Q: What does PET-MAD-S 1.6 (machine-learned potential) give for TiLuN₂ in R3̄m?
A: The lowest optical phonon at the zone centre (negative if imaginary) is 173.2 cm⁻¹.

Q: What does DFT-r2SCAN give for Zr₄C₂Bi in R3̄m?
A: The magnetisation is 0.043 T and the spin polarisation at Fermi level is 47 %.

Q: What does DFT-r2SCAN give for IrHoGe in Pnma?
A: The interband ε2 (3 eV) is 14 and the interband ε2 (5 eV) is 9.6.

Q: What does r2SCAN+rVV10 give for Na5I4Cl in I4/mmm?
A: The volume is 30.8 Å³ per atom.

Q: What does r2SCAN+rVV10 with HSE06 band edges give for a N substitutional on S in ordered SnTe₀.₅S₁.₅ in C2/m (crystallographic site 4i, (x, y, z) = (0.03, 0, 0.83))?
A: The transition level above valence band (+1/-1) is 0.68 eV and the transition level below conduction band (+1/-1) is 0.38 eV.

Q: What does DFT-r2SCAN give for Al₂In₃La₂ in C2/m?
A: The field gradient Vzz (La) is -3.78 ×10²¹ V/m², the field gradient's asymmetry (La) is 0.82, the quadrupole coupling size (La) is 18.8 MHz, the highest NQR line (La) is 3.75 MHz, the field gradient Vzz (Al) is -1.99 ×10²¹ V/m² and the field gradient's asymmetry (Al) is 0.69.

Q: What does DFT-r2SCAN give for Ni₃La₃Sb₄ in I4̄3d?
A: The formation energy is -0.91 eV per atom.

Q: What does DFT-r2SCAN give for Fe6Co5Ir in Immm?
A: The magnetisation is 2.33 T and the spin polarisation at Fermi level is -34 %.

Q: What does DFT-PBEsol give for CaInAl in P-62m?
A: The resistivity at 300 K is 35.0 μΩ cm.

Q: What does DFT-r2SCAN give for GaAg₃Sr₃ in C2/m?
A: The electrons per atom (filled shells, Ag 4d) is 9.9, the band centre from the Fermi level (filled shells, Ag 4d) is -5.03 eV, the electrons per atom (filled shells, Ga 4s) is 1.6, the band centre from the Fermi level (filled shells, Ga 4s) is -6.03 eV, the electrons per atom (filled shells, Ga 4p) is 2.9 and the band centre from the Fermi level (filled shells, Ga 4p) is -1.86 eV.

Q: What does r2SCAN+rVV10 give for Rh₂BaSb in R3̄m?
A: The width of hyperbolic range is 0.10 eV and the mean interband ε2 from 800 to 2500 nm is 20.

Task: estimate the DFT-r2SCAN result for RhBaGe₃ in I4mm (remark: without LO-TO splitting).
Answer: highest zone-center phonon frequency 212 cm⁻¹